MgZnSn (space group P63/mmc) | HSE | enthalpy of formation -0.02 eV/atom
In₅Te₆ (space group C2/m) | r2SCAN+rVV10 | enthalpy of formation -0.41 eV/atom
Al₂TiMg₅ (space group C222) | r²SCAN | enthalpy of formation 0.02 eV/atom
GaSc₄AsSe₂ (space group P2/m) | r²SCAN | enthalpy of formation -1.48 eV/atom
LiICl6 (space group C2/m) | r2SCAN+rVV10 | enthalpy of formation -0.71 eV/atom
HfZrZn4 (space group Immm) | MACE-MPA-0 (machine-learned potential) | enthalpy of formation -0.26 eV/atom
CsCl-type TlBr | HSE | enthalpy of formation -0.91 eV/atom; vs experiment: formation enthalpy -41.5 kcal/mol, or -0.9 eV/atom (298 K)
MnCo₂Te₆ (space group C2/m) | r2SCAN+rVV10 | enthalpy of formation -0.22 eV/atom
Ag₄Sc₃La (space group P4/mmm) | r²SCAN | enthalpy of formation -0.22 eV/atom
Nb12CuAl3 (space group Pmmm) | r²SCAN | enthalpy of formation -0.15 eV/atom
TlCsSiS₃ (space group P1̄) | r2SCAN+rVV10 | enthalpy of formation -1.03 eV/atom
Zn₂CuRh (space group Fm3̄m) | r²SCAN | enthalpy of formation -0.31 eV/atom
LaSrO₂At (space group P2₁/m) | r2SCAN+rVV10 | enthalpy of formation -3.01 eV/atom
K2BiCl5 (space group Pnma) | HSEsol | enthalpy of formation -1.63 eV/atom
CuIr₃Sr₂ (space group R3̄m) | GGA-PBEsol | enthalpy of formation -0.17 eV/atom
AgCu₃YMg (space group R3m) | r2SCAN-L | enthalpy of formation -0.18 eV/atom